Simulation summary

* PbSn5N8 (F-43m): HSE06 hybrid DFT cell volume V 746.5 Å³, number of formula units Z 4, volume per atom 13.33 Å³
* RbCaMnBr<sub>5</sub> (#15): r²SCAN+U+rVV10 conventional cell volume (Z = 4) 1118 Å³
* Ti<sub>3</sub>Te (#221): r²SCAN+SOC cell volume V (Z = 1) 70.33 Å³, volume per atom 17.58 Å³
* RhBiS (#198): r2SCAN meta-GGA unit-cell volume (Z = 4) 236.6 Å³
* rhombohedral KNbO<sub>3</sub> (#160): DFT (PBEsol) unit cell volume (hexagonal axes, Z = 3) 192.6 Å³
* V<sub>5</sub>Rh<sub>6</sub>Ni (#71): PET-MAD-S 1.6 (machine-learned potential) volume of the unit cell (Z = 2) 318.3 Å³
* NaYCl<sub>4</sub> (#88): r²SCANh cell volume (24 atoms) 595.7 Å³
* Ag<sub>2</sub>TcCl<sub>6</sub> (#148): r²SCAN+rVV10 unit cell volume (hexagonal axes, Z = 3) 606.1 Å³
* BaSrBi (P4/nmm): DFT (PBEsol) conventional cell volume (Z = 2) 244.6 Å³
* SnReSe<sub>4</sub> (#12): rVV10 unit-cell volume 293.8 Å³, number of atoms in the cell 12
* Ir<sub>2</sub>ZnGe (#225): DFT (PBEsol) volume of the conventional unit cell (16 atoms) 218.7 Å³
* KAlSe<sub>2</sub> (#140): r2SCAN meta-GGA conventional cell volume 419.0 Å³, number of formula units Z 4
* Co<sub>2</sub>NiAl (#123): PET-OMat-S (machine-learned potential) cell volume (4 atoms) 45.51 Å³
* Sr3Pd2 (P4/mbm): r2SCAN meta-GGA volume of the conventional unit cell (Z = 2) 301.0 Å³
* HfSiO<sub>4</sub> (#31): DFT (PBEsol) volume of the conventional unit cell (12 atoms) 120.8 Å³
* Pd<sub>2</sub>Si<sub>3</sub> (#194): HSEsol cell volume V (10 atoms) 153.0 Å³
* K<sub>3</sub>La(BO<sub>3</sub>)<sub>2</sub> (#58): r2SCAN meta-GGA unit cell volume 383.5 Å³, number of formula units Z 2
* Mg<sub>2</sub>GeSiP<sub>4</sub> (#82): SCAN0 unit cell volume (16 atoms) 336.4 Å³, volume per atom 21.03 Å³
* PbHgSe<sub>2</sub> (#156): r2SCAN meta-GGA unit cell volume 120.7 Å³, number of formula units Z 1
* CuCrO(PO4) (C2/c): r2SCAN meta-GGA volume of the conventional unit cell (Z = 4) 335.7 Å³
* NbZr<sub>2</sub> (#191): r2SCAN meta-GGA cell volume V 63.03 Å³, number of formula units Z 1, volume per atom 21.01 Å³
* RhCuAl<sub>2</sub> (#99): BLYP volume of the conventional unit cell (Z = 1) 59.23 Å³
* Ta7Ir (Im-3m): HSE12s cell volume V 276.5 Å³, number of formula units Z 2
* InGa5Al2P8 (I-4): DFT (PBEsol) unit cell volume 664.1 Å³, number of formula units Z 2, volume per atom 20.75 Å³
* ZrNbO<sub>4</sub> (#4): DFT-LDA unit cell volume (12 atoms) 131.1 Å³
* MgO2 (Pa-3): DFT-LDA unit cell volume 108.9 Å³, number of atoms in the cell 12, volume per atom 9.074 Å³
* KAsO3 (P-1): r2SCAN meta-GGA unit cell volume 527.7 Å³, number of atoms in the cell 30, volume per atom 17.59 Å³
* KVO<sub>2</sub>(SO<sub>4</sub>) (#19): r²SCAN+U conventional cell volume (36 atoms) 501.5 Å³, volume per atom 13.93 Å³
* NdYGe<sub>2</sub> (#31): r2SCAN meta-GGA volume of the conventional unit cell 191.3 Å³, number of atoms in the cell 8
* Li3As (P63/mmc): DFT-LDA volume of the unit cell 121.3 Å³, number of atoms in the cell 8
* K<sub>2</sub>HgSiTe<sub>4</sub> (#121): PBE0 volume of the conventional unit cell 541.3 Å³, number of atoms in the cell 16
* TiAuZnSi (Pmmm): PET-OMAD-S (machine-learned potential) unit cell volume (4 atoms) 59.31 Å³, volume per atom 14.83 Å³